DFT results

Within DFT (r2SCAN), AlPd5Sc6 [Cmmm] is found to have an Al-site Vzz of -0.83 ×10²¹ V/m², an EFG asymmetry parameter η at the Al site of 0.63, a magnitude of e²qQ/h at the Al site of 2.94 MHz and a highest Al NQR frequency of 0.828 MHz.

Within DFT (r2SCAN), Ag4FSe [P21/m] is found to have a Se-site Vzz of -15.8 ×10²¹ V/m², an EFG asymmetry parameter η at the Se site of 0.42, a F-site Vzz of 7.26 ×10²¹ V/m² and an EFG asymmetry parameter η at the F site of 0.23.

CsGdH8N4 [Cc] was studied in DFT (r2SCAN), where its Cs-site Vzz equals 7.80 ×10²¹ V/m², its EFG asymmetry parameter η at the Cs site equals 0.34, its magnitude of e²qQ/h at the Cs site equals 0.647 MHz, its highest Cs NQR frequency equals 0.137 MHz, its Gd-site Vzz equals -4.42 ×10²¹ V/m² and its EFG asymmetry parameter η at the Gd site equals 0.92.

Ni4CuGa3 [P4/mmm] was studied in DFT (r2SCAN), where its Ni-site Vzz equals -2.27 ×10²¹ V/m², its EFG asymmetry parameter η at the Ni site equals 0.44, its magnitude of e²qQ/h at the Ni site equals 8.88 MHz, its highest Ni NQR frequency equals 4.58 MHz, its Cu-site Vzz equals -1.98 ×10²¹ V/m² and its EFG asymmetry parameter η at the Cu site equals 0.01.

As4BaNi8 [I4/m] was studied in DFT (r2SCAN), where its Ba-site Vzz equals 11.2 ×10²¹ V/m², its EFG asymmetry parameter η at the Ba site equals 0.00, its magnitude of e²qQ/h at the Ba site equals 63.7 MHz, its highest Ba NQR frequency equals 31.9 MHz, its As-site Vzz equals -4.81 ×10²¹ V/m² and its EFG asymmetry parameter η at the As site equals 0.89.

Within r²SCAN+rVV10, CsAg2ReBr8 [P-1] is found to have a Cs-site Vzz of -4.81 ×10²¹ V/m², an EFG asymmetry parameter η at the Cs site of 0.79, a magnitude of e²qQ/h at the Cs site of 0.399 MHz, a highest Cs NQR frequency of 0.080 MHz, an Ag-site Vzz of -3.87 ×10²¹ V/m² and an EFG asymmetry parameter η at the Ag site of 0.36.

BiO2PuY [I4mm] was studied in DFT (r2SCAN), where its Y-site Vzz equals 5.25 ×10²¹ V/m², its EFG asymmetry parameter η at the Y site equals 0.00, its Bi-site Vzz equals -67.5 ×10²¹ V/m², its EFG asymmetry parameter η at the Bi site equals 0.02, its magnitude of e²qQ/h at the Bi site equals 688 MHz and its highest Bi NQR frequency equals 115 MHz.

Mn2O9ScSr3 [P-3m1] was studied in r²SCAN+U, where its Mn-site Vzz equals -0.09 ×10²¹ V/m², its EFG asymmetry parameter η at the Mn site equals 0.00, its magnitude of e²qQ/h at the Mn site equals 0.702 MHz, its highest Mn NQR frequency equals 0.211 MHz, its Sc-site Vzz equals -0.39 ×10²¹ V/m² and its EFG asymmetry parameter η at the Sc site equals 0.00.

bismuth(V) fluoride [C2/c] was studied in r²SCAN+rVV10, where its Bi-site Vzz equals 65.8 ×10²¹ V/m², its EFG asymmetry parameter η at the Bi site equals 0.02, its magnitude of e²qQ/h at the Bi site equals 672 MHz and its highest Bi NQR frequency equals 112 MHz.

KLi3Np2S6 [C2/m] was studied in DFT (r2SCAN), where its K-site Vzz equals -1.94 ×10²¹ V/m², its EFG asymmetry parameter η at the K site equals 0.01, its magnitude of e²qQ/h at the K site equals 2.83 MHz and its highest K NQR frequency equals 1.41 MHz.

Within DFT (r2SCAN), AsCeSe [Pnma] is found to have an As-site Vzz of -29.9 ×10²¹ V/m², an EFG asymmetry parameter η at the As site of 0.32, a magnitude of e²qQ/h at the As site of 225 MHz and a highest As NQR frequency of 114 MHz.

Ba3Zn2Al4 [C2/m] was studied in DFT (r2SCAN), where its Zn-site Vzz equals -4.85 ×10²¹ V/m², its EFG asymmetry parameter η at the Zn site equals 0.38, its magnitude of e²qQ/h at the Zn site equals 14.3 MHz and its highest Zn NQR frequency equals 4.18 MHz.

Within DFT (r2SCAN), InSr3Zn3 [C2/m] is found to have an In-site Vzz of 7.62 ×10²¹ V/m², an EFG asymmetry parameter η at the In site of 0.09, a magnitude of e²qQ/h at the In site of 142 MHz and a highest In NQR frequency of 23.7 MHz.

Within DFT (r2SCAN), Pd5Sc4Sr [P4/mmm] is found to have a Sr-site Vzz of -9.85 ×10²¹ V/m², an EFG asymmetry parameter η at the Sr site of 0.00, a magnitude of e²qQ/h at the Sr site of 72.6 MHz and a highest Sr NQR frequency of 12.1 MHz.

AgGa2Ni2 [P4/mbm] was studied in DFT (r2SCAN), where its Ni-site Vzz equals -2.04 ×10²¹ V/m², its EFG asymmetry parameter η at the Ni site equals 0.90, its magnitude of e²qQ/h at the Ni site equals 7.97 MHz, its highest Ni NQR frequency equals 4.50 MHz, its Ag-site Vzz equals 0.99 ×10²¹ V/m² and its EFG asymmetry parameter η at the Ag site equals 0.00.

Ca3CdON2 [P4/mmm] was studied in DFT (r2SCAN), where its N-site Vzz equals 6.37 ×10²¹ V/m², its EFG asymmetry parameter η at the N site equals 0.00, its magnitude of e²qQ/h at the N site equals 3.15 MHz and its highest N NQR frequency equals 2.36 MHz.

Within DFT (r2SCAN), COSn2Ti4 [P-3m1] is found to have a Sn-site Vzz of -27.6 ×10²¹ V/m², an EFG asymmetry parameter η at the Sn site of 0.00, a C-site Vzz of 0.15 ×10²¹ V/m², an EFG asymmetry parameter η at the C site of 0.00, an O-site Vzz of -1.90 ×10²¹ V/m² and an EFG asymmetry parameter η at the O site of 0.00.

Within DFT (r2SCAN), Ag2AlZn [P2/m] is found to have a Zn-site Vzz of -1.95 ×10²¹ V/m², an EFG asymmetry parameter η at the Zn site of 0.47, a magnitude of e²qQ/h at the Zn site of 5.75 MHz, a highest Zn NQR frequency of 1.66 MHz, an Al-site Vzz of -1.05 ×10²¹ V/m² and an EFG asymmetry parameter η at the Al site of 0.36.

Ca(HSeO4)2·H2O [P21/c] was studied in r²SCAN+rVV10, where its Ca-site Vzz equals -1.76 ×10²¹ V/m², its EFG asymmetry parameter η at the Ca site equals 0.61, its magnitude of e²qQ/h at the Ca site equals 1.74 MHz and its highest Ca NQR frequency equals 0.358 MHz.

Ba2Ge4O13Y2 [C2/c] was studied in DFT (r2SCAN), where its Ba-site Vzz equals 11.7 ×10²¹ V/m², its EFG asymmetry parameter η at the Ba site equals 0.91, its magnitude of e²qQ/h at the Ba site equals 66.9 MHz, its highest Ba NQR frequency equals 37.8 MHz, its Y-site Vzz equals -3.81 ×10²¹ V/m² and its EFG asymmetry parameter η at the Y site equals 0.81.

Within r²SCAN+rVV10, AlPSiSr2 [P21/m] is found to have a P-site Vzz of -3.68 ×10²¹ V/m² and an EFG asymmetry parameter η at the P site of 0.41.

Within DFT (r2SCAN), FeGe2Ho [P21/m] is found to have a Fe-site Vzz of 3.10 ×10²¹ V/m² and an EFG asymmetry parameter η at the Fe site of 0.47.

Within DFT (r2SCAN), InNi3Te2 [I4/mmm] is found to have an In-site Vzz of 28.6 ×10²¹ V/m², an EFG asymmetry parameter η at the In site of 0.00, a magnitude of e²qQ/h at the In site of 535 MHz, a highest In NQR frequency of 89.1 MHz, a Te-site Vzz of -1.25 ×10²¹ V/m² and an EFG asymmetry parameter η at the Te site of 0.00.

Within DFT (r2SCAN), Al11LaPt [C2/m] is found to have a La-site Vzz of -2.52 ×10²¹ V/m², a magnitude of e²qQ/h at the La site of 12.5 MHz and a highest La NQR frequency of 2.65 MHz.